## CuInSiSe₄ (I-4)
PBEsol results
elastic stiffness constant C13: 33.25 GPa
elastic stiffness constant C33: 53.44 GPa
elastic stiffness constant C44: 30.20 GPa
Poisson's ratio (Hill): 0.280
polycrystalline P-wave velocity: 3.561 km s⁻¹
transverse elastic wave velocity in the polycrystal: 1.970 km s⁻¹

## NaTlNpS3 (P21/m)
r2SCAN+rVV10 results
electron effective mass along [010]: 3.5 m_e
electron effective mass perpendicular to the bc plane: 19 m_e

## BiAlCrO6 (P42nm)
r²SCAN results
conduction-band effective mass parallel to the ab plane: 3.5 m_e

## Pb₃HgS₂Se₂ (R3m)
TASK results
electron effective mass m*: 0.20 m_e

## Ba₃InP₃ (Pnma)
r2SCAN+rVV10 results
44 component of the elastic stiffness tensor in Voigt notation: 26.7 GPa
55 component of the elastic stiffness tensor in Voigt notation: 22.5 GPa
66 component of the elastic stiffness tensor in Voigt notation: 19.5 GPa

## Cr₂NiPt₉ (P4/mmm)
r2SCAN + SOC results
MAE/V: 0.77 MJ/m³
magnetic anisotropy ΔE: 0.28 meV per magnetic atom

## Tl3UPu3Te8 (R-3m)
r2SCAN+rVV10 results
electric field gradient V_zz at Tl: -3.02 ×10²¹ V/m²
asymmetry parameter of the electric field gradient at Tl: 0.18

## Sr₃CaMn₂O₅S₂ (I-4m2), T = 600 K
r²SCAN results
frequency at which the normalised accumulated lattice thermal conductivity reaches 50%: 66 1/cm
frequency at which the normalised accumulated lattice thermal conductivity reaches 90%: 292 1/cm

## TiMnRhSi (F-43m), T = 600 K
r²SCAN results
frequency at which the normalised accumulated lattice thermal conductivity reaches 50%: 140 1/cm
frequency at which the normalised accumulated lattice thermal conductivity reaches 90%: 278 1/cm

## Ra₂Cu₂O₅ (Pna2₁)
r2SCAN+U+rVV10 results
magnetic moment: 0.00 μB per atom

## Ru₂PtAg (Pmmm)
r2SCAN-L results
mean atomic volume: 15.2 A^3/atom

## Mo₂OF₈ (C2/m)
r2SCAN+U+rVV10 results
hole effective mass m_h* at 8° from [001]: 7.5 m_e
hole effective mass along [010]: 44 m_e